DFT results

Task: estimate the r2SCAN meta-GGA result for GeO6Si2 [C222].
Answer: unit-cell volume 260.7 Å³, number of atoms in the cell 18 and volume per atom 14.48 Å³

Q: What does GFN1-xTB (tight binding) give for Ge3Si5 [Cm]?
A: The unit cell volume (16 atoms) is 364.9 Å³.